At the r2SCAN level, TaMnSi2 (space group P21/m) (no spin) shows a density of 8.52 g/cm³, an E$_{coh}$ per atom of 5.27 eV atom⁻¹ and a density of states at the Fermi energy of 0.311 per eV per atom. According to r²SCAN+rVV10, BiSbSe4 (space group C2/m) has a density of 6.52 g/cm³ and an E$_{coh}$ per atom of 2.96 eV atom⁻¹. According to r2SCAN, HfRuSi (space group P-6m2) has a density of 10.69 g/cm³, a nearest-neighbor distance averaged over all atoms of 2.580 angstrom, a lattice constant a of 4.205 angstrom, a length of lattice vector c of 3.120 angstrom and an average distance between Si and its 3 nearest neighbours of 2.428 angstrom. According to r²SCAN+rVV10, amorphous Ge50Te33Se17 (remark: a learned potential made the glass) has a density of 5.328 g/cm³, a Young modulus of 31.0 GPa, a mean coordination of 3.01, an average bond length d$_{avg}$ of 2.635 angstrom and a formation energy per atom (E$_{form}$) of 0.00614 eV atom⁻¹. According to r2SCAN, monoclinic molybdenum diarsenide (space group C2/m) has a density of 8.02 g/cm³, a decomposition energy (negative if stable) of -18 meV/atom, an E$_{coh}$ per atom of 4.06 eV atom⁻¹ and a density of states at the Fermi energy of 0.32 per eV per atom. At the r2SCAN level, Cu$_{0.58}$Si$_{0.28}$P$_{0.14}$ glass (remark: a learned potential made the glass) shows a density of 5.802 g/cm³ and a formation energy per atom (E$_{form}$) of 0.076 eV atom⁻¹. At the r2SCAN level, tetragonal NiPtCaSi$_{2}$ (space group I$\bar{4}$m2) shows a density of 7.130 g/cm³, a nearest-neighbor distance averaged over all atoms of 2.530 angstrom, a lattice constant a of 4.068 angstrom, a length of lattice vector c of 9.850 angstrom and an average Ni-site bond length (4 nearest neighbors) of 2.380 angstrom. According to r2SCAN, Ta8Rh (space group I4/mmm) has a density of 16.40 g/cm³, a nearest-neighbor distance averaged over all atoms of 2.816 angstrom, a lattice constant a of 9.713 angstrom, a length of lattice vector c of 3.327 angstrom and an average distance between Ta and its 14 nearest neighbours of 3.019 angstrom. At the r²SCANh level, hexagonal MoTiN$_{2}$ (space group P6$_{3}$/mmc) shows a density of 7.39 g/cm³ and a decomposition energy (negative if stable) of 226 meV/atom. At the r²SCAN+rVV10 level, Zn$_{0.46}$In$_{0.2}$Ga$_{0.17}$Si$_{0.17}$O$_{1.35}$ glass (remark: a learned potential made the glass) shows a density of 5.12 g/cm³. According to r²SCAN+U, orthorhombic FeNiCs$_{2}$O$_{4}$ (space group P222$_{1}$) has a density of 5.10 g/cm³ and a decomposition energy (negative if stable) of 38 meV/atom. According to r2SCAN, pyrite-type platinum dinitride (under biaxial strain of +0.8% in the (001) plane) has a density of 13.05 g/cm³, a nearest-neighbor distance averaged over all atoms of 1.639 angstrom, a shortest bond length from N to its first coordination sphere of 1.418 angstrom, a longest N bond length in the first coordination shell of 1.418 angstrom and a (001) out-of-plane strain of -0.198 %. At the r2SCAN level, orthorhombic Au$_{2}$Ru$_{2}$La$_{7}$ (space group Imm2) shows a density of 8.08 g/cm³. According to r2SCAN, hexagonal Rh$_{2}$MnO$_{5}$H (space group P6$_{3}$/mmc) has a density of 6.42 g/cm³, a decomposition energy (negative if stable) of 43 meV/atom and an E$_{coh}$ per atom of 4.65 eV atom⁻¹. At the r2SCAN level, trigonal CuPdC (space group P3) shows a density of 8.42 g/cm³, a decomposition energy (negative if stable) of 43 meV/atom, an E$_{coh}$ per atom of 5.24 eV atom⁻¹ and a density of states at the Fermi energy of 0.34 per eV per atom. At the r2SCAN level, tetragonal Ta$_{2}$Te (space group P4/nmm) shows a density of 12.21 g/cm³, a decomposition energy (negative if stable) of 24 meV/atom, an E$_{coh}$ per atom of 6.31 eV atom⁻¹ and a density of states at the Fermi energy of 0.83 per eV per atom. According to r2SCAN, glassy Ni$_{0.52}$Hf$_{0.35}$Al$_{0.13}$ (remark: a learned potential made the glass) has a density of 10.848 g/cm³ and a formation energy per atom (E$_{form}$) of -0.423 eV atom⁻¹. At the r²SCAN+U level, cubic Cu$_{3}$TlO$_{4}$ (space group Fm$\bar{3}$m) shows a density of 7.58 g/cm³ and a decomposition energy (negative if stable) of 107 meV/atom. At the HSE06 level, LiAgAl2Te3Se (space group Cm) shows a density of 4.605 g/cm³, a nearest-neighbor distance averaged over all atoms of 2.553 angstrom, a lattice constant a of 8.458 angstrom, a b-axis lattice constant of 8.293 angstrom, a length of lattice vector c of 7.705 angstrom and an interaxial angle β in the conventional cell of 122.7 degrees. At the r2SCAN level, LiAlTiO4 (space group Imma) shows a density of 3.55 g/cm³, a decomposition energy (negative if stable) of 40 meV/atom and an E$_{coh}$ per atom of 6.12 eV atom⁻¹. At the r2SCAN level, tetragonal SnPt$_{3}$La$_{2}$Si$_{4}$ (space group P$\bar{4}$m2) shows a density of 9.49 g/cm³. At the r2SCAN level, tetragonal Pt$_{2}$PdNi$_{9}$ (space group P4/mmm) shows a density of 12 g/cm³. According to r²SCAN+rVV10, rhombohedral PdZnO$_{3}$ (space group R$\bar{3}$) has a density of 6.96 g/cm³, a decomposition energy (negative if stable) of 21 meV/atom and an E$_{coh}$ per atom of 3.93 eV atom⁻¹. According to r²SCAN+rVV10, silicon magnesium lanthanum oxynitride glass (Mg/(Si+Mg+La) = 0.18, La/(Si+Mg+La) = 0.08, N/(N+O) = 0.27) (remark: a learned potential made the glass) has a density of 3.11 g/cm³.